Formula, Space group, System, Theory, Result
NaAuTe, P63/mmc, (11-20) surface, r2SCAN+rVV10, E_surf 0.40 J m⁻²
Co8 Hf1 Zr3, R3m, -, r2SCAN + spin-orbit coupling, total spin magnetisation (μ₀M_spin) 0.57 T
Ba1 Hg1 O2, P6_3/mmc, -, DFT-PBEsol, εs 8.5
CsInH4, F-43m, -, DFT (LDA), incompressibility 12 GPa